Simulation summary

formula	symmetry	case	method	remark	result	experimental value
RhZrHf	I4mm, #107	-	r2SCAN	-	L* value 81; a* value -3; CIELAB yellow-blue coordinate b* 5; C* (CIELAB color) 5	-
hexagonal Rb3Sb	-	-	HSE06	-	calculated energy gap 0.65 eV	Rb3Sb (β, cubic): band gap 1.0 eV
YPtAuCd	F-43m	(311) surface	r²SCAN+rVV10	-	surface energy 1.42 J m-2	-
GaAg3Mg4	P4/mmm, #123	-	HSE06	-	DOS within ~0.4 eV of EF 0.265 states/eV per atom	-
Au2Sr8P	P-1, #2	-	r2SCAN	-	EFG tensor eigenvalue Vzz for P 0.82 ×10²¹ V/m²; P quadrupolar asymmetry parameter ηQ 0.72	-
Ag3Pd4Mn	I4/mmm, #139	-	r2SCAN	-	formation energy from the elements -0.19 eV atom⁻¹	-
Bi2CuAuO2S2	P-4m2, #115	in the AgCuBi2O2S2 lattice	GW (G0W0@r²SCAN)	-	calculated lowest direct band-gap energy E_dir 0.987 eV; median photon energy hν for optical transitions 4.577 eV	-
CsNbP2O8	C2/m, #12	-	r2SCAN	-	me*[010] 0.74 m0; effective electron mass in the a direction 2.3 m0; out-of-plane (⊥ ab) electron effective mass m* 37 m0	-
AgCa5O6	C2/m, #12	(131) face, outermost layer AgCa5O6, subsurface AgCa5O6	r2SCAN	-	surface LUMO depth below the bulk conduction band minimum 0.21 eV; directionally averaged tensile surface stress 3.0 N/m	-
Mg2SrLi2	R-3m, #166	-	r2SCAN	-	transport spin polarization (negative if minority spins dominate) 0.00 %; lowest plasma frequency ωp along any direction 3.50 eV; maximum plasma frequency over all directions 4.86 eV; product of bulk resistivity and electron mean free path 16.5 10⁻¹⁶ Ω m²; ρλ along the best axis 14.0 10⁻¹⁶ Ω m²; ρ × λ (worst-case axis) 25.5 10⁻¹⁶ Ω m²	-
Ga2Na4S5	P2_1/c, #14	-	r²SCAN shifted to the HSE06 gap	-	long-wavelength index of refraction 2.05; high-frequency dielectric constant ε∞ 4.21; n(589 nm) 2.13; optical anisotropy Δn in the long-wavelength limit 0.063; Δn at 589 nm 0.073; Abbe number Vd 19	-
LiScMo3O8	P63mc	(0001) surface	r²SCAN+U	may be polar	surface energy 1.66 J m-2	-